{"formula": "GaGeSe3", "sg": "P-31m", "case": "at 300 K", "xc": "r²SCAN+rVV10", "κph ∥ a [W m⁻¹ K⁻¹]": 2.9, "b-axis lattice thermal conductivity [W m⁻¹ K⁻¹]": 2.9, "phonon thermal conductivity parallel to c [W m⁻¹ K⁻¹]": 1.1}
{"formula": "La2AgAuZn4", "sg": "Amm2, orthorhombic", "xc": "r2SCAN meta-GGA", "width of the hyperbolic frequency range [eV]": 0.00, "mean imaginary dielectric constant ε₂ due to interband transitions at wavelengths of 800 to 2500 nm": 42}
{"formula": "LaPd2Si2", "sg": "C2/c, monoclinic", "xc": "r2SCAN meta-GGA", "net magnetization [Bohr magnetons per atom]": 0.0}
{"formula": "Sr2Pt4SbAs2", "sg": "I-4m2, tetragonal", "xc": "RPBE", "E_ads(H) − E_ads(CO) (RPBE) [eV]": 0.96}
{"formula": "AlF3", "sg": "P4/mbm, tetragonal", "case": "electrons as charge carriers", "xc": "r²SCAN + SOC", "Seebeck coefficient at 900 K and a carrier concentration of 1e+18 cm⁻³ [μV/K]": -564, "Seebeck coefficient at 900 K and a carrier concentration of 1e+19 cm⁻³ [μV/K]": -367, "Seebeck coefficient at 900 K and a carrier concentration of 1e+20 cm⁻³ [μV/K]": -182}
{"formula": "NaSb", "sg": "P21/c, monoclinic", "xc": "r²SCAN+rVV10", "net magnetization [Bohr magnetons per atom]": 0.0}
{"formula": "Rb2PtCl6", "sg": "Fm-3m, cubic", "case": "Rb_Pt, in the growth regime where the defect forms most readily", "xc": "r²SCAN+rVV10 with HSE06 band edges", "defect formation energy ΔHD,q (q = +2, EF = EV) [eV]": 3.11, "defect formation energy ΔHD,q (q = +1, EF = EV) [eV]": 3.52, "defect formation energy ΔHD,q (q = -2, EF = EV) [eV]": 10.20, "defect formation energy ΔHD,q (q = -3, EF = EV) [eV]": 12.83}
{"formula": "L12 Ni3Al", "case": "biaxial ε∥ = +2.4%, (110) plane", "xc": "r2SCAN meta-GGA", "remark": "without LO-TO splitting", "top zone-centre optical mode [cm-1]": 342}
{"formula": "Cs2PbSbH(010) surface", "sg": "P21/m, monoclinic", "case": "thickness t = 7.0 Å", "xc": "HISS", "surface ionization potential (IP) [eV]": 3.4}
{"formula": "a-Al2O3-P2O5-SiO2 (molar ratio 58.9:28:13.1)", "xc": "r²SCAN+rVV10", "remark": "a learned potential made the glass", "mass density (ρ) [g/cm³]": 2.868, "E [GPa]": 113.032, "mean cationic coordination number ⟨CN⟩": 4.393, "mean bond length [Å]": 1.722, "formation energy per atom (E_form) [eV atom⁻¹]": -2.933}
{"formula": "Zr3SnO8", "sg": "P-4m2", "xc": "G0W0 with spin-orbit coupling", "theoretical electronic band gap [eV]": 5.8}
{"formula": "BaMgGe(100) surface", "sg": "P4/nmm, tetragonal", "case": "BaMgGe termination above BaMgGe", "xc": "r2SCAN meta-GGA", "surface energy σ [J/m²]": 0.8}